r²SCAN+rVV10 run on luzonite-type In0.25Ga0.75As, neutral V_As center, As-rich finished: unrelaxed formation energy E_f = 3.72 eV
r²SCAN+rVV10 run on inverse perovskite Ba3GeO in Pnma, no. 62, neutral V_O center, O-rich finished: unrelaxed formation energy E_f = 6.84 eV, net magnetic moment change Δμ = 0.1 Bohr magnetons
r2SCAN run on YRu4Sn6 in I-42m, neutral Ru vacancy, Ru-rich finished: unrelaxed formation energy E_f = 0.97 eV, net magnetic moment change Δμ = 0.0 Bohr magnetons
r2SCAN run on monoclinic La2PdInO6 in P2_1/c, no. 14, neutral V_O center, Wyckoff position 4e at (0.25, 0.69, 0.45), O-rich limit finished: unrelaxed formation energy E_f = 3.99 eV, net magnetic moment change Δμ = 0.0 Bohr magnetons
r²SCAN+rVV10 run on Ta2Te3 in C2/m, neutral Ta vacancy, site 4i at 0.27 0 0.61, Ta-rich finished: unrelaxed formation energy E_f = 2.55 eV, net magnetic moment change Δμ = 0.0 Bohr magnetons
r2SCAN run on tetragonal FeCuSb in P4/nmm, no. 129, neutral V_Sb center, Sb-rich (remark: ends as Cu on Sb's site beside a vacancy of Cu) finished: unrelaxed formation energy E_f = 2.27 eV, net magnetic moment change Δμ = 0.5 Bohr magnetons
r2SCAN run on LiN3 in C2/m, neutral Li vacancy, Li-rich finished: unrelaxed formation energy E_f = 4.63 eV, net magnetic moment change Δμ = 1 Bohr magnetons
r²SCAN+rVV10 run on tetragonal protactinium tetrachloride in I4_1/amd, no. 141, neutral V_Cl center, Cl-rich finished: unrelaxed formation energy E_f = 3.98 eV
r2SCAN run on Ca2Bi2O5 in P21/c, neutral O vacancy, site 4e at 0.31 0.68 0.94, O-rich finished: unrelaxed formation energy E_f = 4.03 eV, net magnetic moment change Δμ = 0.0 Bohr magnetons
r2SCAN run on zinc blende boron phosphide, neutral V_P center, P-rich finished: unrelaxed formation energy E_f = 6.49 eV, net magnetic moment change Δμ = 1 Bohr magnetons
r2SCAN run on danburite (CaSi2B2O8), neutral V_O center, Wyckoff position 4c at (0.49, 0.25, 0.84), O-rich limit finished: unrelaxed formation energy E_f = 6.62 eV, net magnetic moment change Δμ = 0.0 Bohr magnetons
r2SCAN run on magnesium aluminate spinel, neutral V_Al center, Al-rich finished: unrelaxed formation energy E_f = 14.16 eV, net magnetic moment change Δμ = 3 Bohr magnetons
r²SCAN+rVV10 run on Ba3BiP in Pnma, neutral P vacancy, P-rich finished: unrelaxed formation energy E_f = 3.35 eV
r2SCAN run on orthorhombic Rh3Si4 in Pnma, no. 62, neutral V_Rh center, Wyckoff position 4c at (0.18, 0.25, 0.01), Rh-rich limit finished: unrelaxed formation energy E_f = 3.91 eV, net magnetic moment change Δμ = 0.0 Bohr magnetons
r2SCAN run on cubic Cu2ZnO4 in Fd-3m, no. 227, neutral V_O center, O-rich finished: unrelaxed formation energy E_f = 2.14 eV, net magnetic moment change Δμ = -2 Bohr magnetons
r2SCAN run on orthorhombic Mn5ON4 in Immm, no. 71, neutral V_Mn center, Wyckoff position 4i (0, 0, 0.39), Mn-rich limit finished: unrelaxed formation energy E_f = 2.58 eV, net magnetic moment change Δμ = 5 Bohr magnetons